Simulation summary

## S3 Sb1 Y1 (space group Pnma), carriers: holes, per-atom: 0.05
r²SCAN results
r2SCAN superconducting transition temperature at a doping of 0.05 holes per atom: 0.0 K
superconducting Tc from an anisotropic r2SCAN calculation at a hole concentration of 0.05 per atom: 0.0 K
r2SCAN electron-phonon coupling constant λ at a doping of 0.05 holes per atom: 0.29
logarithmic average phonon frequency ω_log at 0.05 holes per atom in r2SCAN: 13.9 meV